First-principles data

| Crystal | Symmetry | Method | Remark | Result |
|---|---|---|---|---|
| Cr6RuSi | No. 200 | r2SCAN | - | logarithmic derivative of the magnetic moment with respect to volume 3.54; bulk modulus under hydrostatic loading 120 GPa |
| amorphous Ge40In14Se46 | - | r2SCAN+rVV10 | a learned potential made the glass | mass density 5.191 g/cm^3; Young's modulus 39.147 GPa; mean number of nearest neighbours 3.260; bond length (mean) 2.572 Å; ΔE_form -0.214 eV per atom |